{"formula": "Ca3Pd2Sb3", "sg": "Cmcm", "xc": "r2SCAN meta-GGA", "total DOS at the Fermi energy calculated with SOC [per eV per atom]": 0.26}